1. VPO4·2H2O (P21/c): r2SCAN+U total magnetic moment per atom 0.17 μB/atom
2. cubic AsNiTe (P213, #198): r²SCAN total magnetic moment per atom 0.00 μB/atom
3. tetragonal ordered Mg0.5Cd0.25Zn0.25Te (I-42m, #121): r2SCAN+rVV10 total magnetic moment per atom 0.00 μB/atom
4. Sc2CoZnC (P4/mmm): r²SCAN total magnetic moment per atom 0.00 μB/atom